[r²SCAN] CrB-type ZrAl: cell volume V (Z = 4) = 156.8 Å³
[GGA-PBEsol] CaAlNO (space group Pca21): unit cell volume = 210.2 Å³, number of formula units Z = 4
[PET-OMat-S (machine-learned potential)] monoclinic Al2BiAsTe4 (space group P2/m, monoclinic): conventional cell volume (Z = 1) = 224.3 Å³
[GGA-PBEsol] monoclinic Ni4AuSn (space group C2/m, monoclinic): conventional cell volume (12 atoms) = 154.9 Å³, volume per atom = 12.91 Å³
[r²SCAN] rutile WO2 (space group P42/mnm): cell volume = 65.99 Å³, number of atoms in the cell = 6
[PBEsol+D3(BJ)] RbAu3Se2 (space group P-3m1) (remark: doubtful: it relaxed to a cell whose proportions differ from the given one's by over 8%): unit cell volume = 151.1 Å³, number of atoms in the cell = 6
[r2SCAN+rVV10] orthorhombic potassium tetrafluoroferrate(III) (space group Cmcm, orthorhombic): volume of the conventional unit cell = 357.4 Å³, number of formula units Z = 4
[LDA] trigonal CsRb2At3 (space group P-3m1, trigonal): unit cell volume = 305.1 Å³, number of atoms in the cell = 6
[r²SCAN] tetragonal Zr2ON2 (space group I4/mmm, tetragonal): conventional cell volume = 178.0 Å³, number of atoms in the cell = 10, volume per atom = 17.80 Å³
[r²SCAN] Ag2PbS3 (space group Cmc21): volume of the conventional unit cell (24 atoms) = 610.4 Å³, volume per atom = 25.43 Å³
[PET-MAD-S 1.6 (machine-learned potential)] CuPt-ordered Ga2PAs (space group R3m): unit cell volume (hexagonal axes) = 257.9 Å³, number of formula units Z = 3
[r2SCAN+D3(BJ)+SOC] hexagonal silver trifluoride (space group P6322, hexagonal): volume of the conventional unit cell (8 atoms) = 107.8 Å³